Simulation summary

1. IrZr₆N in P1̄: DFT-r2SCAN shear modulus 61.8 GPa, E-modulus 160 GPa, lateral contraction ratio ν 0.29, crystallographic density Dx 8.08 g/cm3, bulk modulus 126 GPa, universal anisotropy index A^U 0.66
2. GeSF₂ in Pnna: r2SCAN+rVV10 shear modulus 7.6 GPa, E-modulus 18.7 GPa, lateral contraction ratio ν 0.23, crystallographic density Dx 3.24 g/cm3, bulk modulus 11.3 GPa, universal anisotropy index A^U 3.3
3. HgCa₂As₂ in Cmc2₁: r2SCAN+rVV10 shear modulus 28.1 GPa, E-modulus 70.4 GPa, lateral contraction ratio ν 0.26, crystallographic density Dx 5.74 g/cm3, bulk modulus 43.8 GPa, universal anisotropy index A^U 1.2
4. Zn₂Pt₃W in P4/mmm: DFT-r2SCAN shear modulus 92.8 GPa, E-modulus 244 GPa, lateral contraction ratio ν 0.32, crystallographic density Dx 17.1 g/cm3, bulk modulus 221 GPa, universal anisotropy index A^U 0.57